formula & space group & case & method & remark & result & observed \\
\hline
NaTiSi2O6 & P-1 & - & r2SCAN+U & - & nearest-neighbour Si–O distance 1.59 angstrom; nearest-neighbour Ti–O distance 1.94 angstrom; nearest-neighbour Na–O distance 2.36 angstrom & - \\
spinel Co2MnS4 & - & - & r2SCAN & - & Pugh's ductility index (B/G) 2.06; longitudinal sound velocity 6.19 km/s; S-wave velocity V_S 3.36 km/s; mean sound velocity v_m 3.75 km/s; Debye temperature θ_D 443 K; κ_ph,min 1.1 W m-1 K-1 & - \\
Ca3Mo2O7 & Cc & - & an independent-particle absorption spectrum (r2SCAN+U) & - & maximum theoretical power conversion efficiency (PCE) of a solar absorber layer 100 nm thick 15.4 % & - \\
Sc6GeSi2S3 & C2/m & - & r2SCAN & - & plasma energy 2.88 eV; square root of the mean-square Fermi velocity 5.34 ×10⁵ m/s; ρλ 33.3 ×10⁻¹⁶ Ω m²; lowest Drude plasma frequency 2.43 eV; maximum plasma frequency 3.14 eV; best-axis ρλ 28.0 ×10⁻¹⁶ Ω m² & - \\
germane (GeH4) & P212121 & - & LDA & - & median energy of optical transitions 7.797 eV & - \\
Cd2Pb2SnSe5 & I4/mmm & at 4 GPa & LDA & - & D(E) averaged from about 0.2 eV below to about 0.2 eV above E_F 0.128 states/eV per atom & - \\
HfZr2SSe5 & P3m1 & - & r2SCAN & doubtful: it includes the strain energy of another functional's geometry & formation energy from the elements -1.62 eV atom⁻¹ & - \\
Pb6B10O21 & P-1 & Pb-site Bi (Bi_Pb), site 2i at 0.24 0.26 0.06 & r2SCAN with HSE06 band edges & further charges may be stable & PL FWHM (300 K, hole capture, initial charge 0) 0.76 eV & - \\
TiWMn & I4mm & - & PET-OMat-S (machine-learned potential) & - & V/N 14.2 Å3/atom & - \\
Li5Pt2H9 & I4/mcm & - & HSE06 + spin-orbit coupling & - & intrinsic electrical conductivity divided by the relaxation time at 600 K 0.0029 ×10¹⁸ per Ω m s; intrinsic electrical conductivity divided by the relaxation time at 900 K 0.061 ×10¹⁸ per Ω m s & - \\
Ag2PdO2 & Immm & conduction-band electrons & r2SCAN + spin-orbit coupling & The undoped crystal's own electrons and holes change the coefficient by 10 μV/K or more up to 10¹⁸ per cm³ at 300 K, up to 10¹⁹ at 600 K and up to 10²⁰ at 900 K, and the second set's often at heavier doping and lower temperature too. Those values hang on the gap, and on giving electrons and holes the same relaxation time. r2SCAN usually makes a gap too narrow. HSE06 gives these bands a gap of 1.10 eV & (PF/τ)_max (300 K) 8.7 ×10¹⁰ W/(m K² s); (PF/τ)_max (600 K) 25 ×10¹⁰ W/(m K² s); (PF/τ)_max (900 K) 44 ×10¹⁰ W/(m K² s) & - \\
Ba2Rh2Sn2N & C2/m & - & r2SCAN & - & V/N 25.6 Å3/atom & - \\
Sn3Se2Te & P-3m1 & started as P3m1 & PET-OMAD-S (machine-learned potential) & doubtful: it includes the strain energy of another functional's geometry & relative total energy (P-3m1 phase taken as zero) -0.03 meV per atom & - \\
Si→Sb substitution at the NiSi(100)/Si(111) junction interface & - & 1.3×10¹⁴ per cm² & r2SCAN & an idealized interface; this method failed its lab check & Δφ_Bn, doped minus clean interface 0.00 eV & - \\
Zr3Pd12In & P4/mmm & - & r2SCAN & - & nearest-neighbour Zr–Pd distance 2.76 angstrom; nearest-neighbour spacing d(Pd–Pd) 2.82 angstrom; nearest-neighbour Pd–In distance 2.83 angstrom & - \\
rhombohedral tricalcium silicate & - & Ca-site Li (Li_Ca), site 9b at 0.18 0.82 0.55, in the growth that favours it most & r2SCAN with HSE06 band edges & further charges may be stable; The perfect crystal gains by a distortion that a defect or a carrier set off in another calculation, so it is probably unstable at 0 K, and these numbers are for the undistorted form & defect formation enthalpy with the Fermi energy at midgap -0.07 eV & - \\
BaMg4Ge2Si & P4/mmm & - & r2SCAN & - & size of the Mg NMR quadrupolar coupling C_Q 0.872 MHz; highest pure quadrupole resonance frequency of magnesium 0.251 MHz; electric field gradient V_zz at Ge 12.2 ×10²¹ V/m²; η_Q(Ge) 0.00; size of the Ge NMR quadrupolar coupling C_Q 57.9 MHz; highest pure quadrupole resonance frequency of germanium 9.65 MHz & - \\
Sc2TiGaN & P4/mmm & - & r2SCAN & - & magnetization M 0.00 μB/atom & - \\
BaAg3Te3 & P63/m & - & r2SCAN+rVV10 & - & worst-axis ρ_0λ 58.2 ×10⁻¹⁶ Ω m² & - \\
MgPd8Te2 & C2/m & - & r2SCAN & - & total DOS at the Fermi energy calculated with SOC 0.39 per eV per atom & - \\
TaNbPd4 & Cmmm & -2% biaxial strain in the (001) plane & MACE-MPA-0 (machine-learned potential) & - & V/N 15.8 Å3/atom & - \\
PmYCl3 & C2/m & - & r2SCAN+rVV10 & - & ΔE(VB1–VB2) 0.17 eV & - \\
BaZnWF7 & P21/c & - & r2SCAN+U & - & ΔE_hull 40 meV per atom; crystallographic density D_x 6.18 g/cm3 & - \\
β-bismuth arsenate & - & - & r2SCAN & - & static dielectric constant 33.2 & - \\
Cu5Al3Cr2O10 & C2/m & - & r2SCAN+U & - & maximum local magnetic moment 2.41 μB; magnetic polarization J 0.00 T; energy of the lowest non-ferromagnetic order relative to the ferromagnetic state -30 meV per magnetic atom & - \\
YIn3 on BeTe(110) & - & - & r2SCAN & - & interfacial energy 0.20 J m⁻² & - \\
chalcopyrite-type zinc germanium phosphide & - & - & HSE06 & - & calculated direct band gap 2.01 eV & smallest direct gap = 2.37 eV (chalcopyrite, 298 K) \\
Sr3LuScO6 & R-3c & - & r2SCAN & - & magnetization M 0.00 μB/atom & - \\
(0 0 1)-oriented Sr2Ir4AlSi3 surface & P-4m2 & top layer Si, then 2 Ir and, on the other side, top layer Sr, then Ir & r2SCAN & - & mean surface energy γ 1.26 J m⁻²; average isotropic surface stress (positive = tensile) 1.5 N/m & - \\
Li2Te2O5 & P21/c & - & r2SCAN+rVV10 & - & rigidity modulus 26.6 GPa; Young's modulus 63.2 GPa; Poisson's ratio ν 0.19; crystallographic density D_x 4.77 g/cm3; bulk modulus 28.1 GPa; universal anisotropy 3.4 & - \\
La2PtO4 & I4/mmm & - & r2SCAN & - & cohesion energy calculated with SO coupling 6.23 eV atom⁻¹ & - \\
C2H4K2N2O5 & P21/c & N monovacancy (V_N), site 4e at 0.26 0.51 0.52 & r2SCAN+rVV10 with HSE06 band edges & - & number of unpaired electrons in the +1 charge state 0.00; number of unpaired electrons in the 0 charge state 1; number of unpaired electrons in the -1 charge state 0.00 & - \\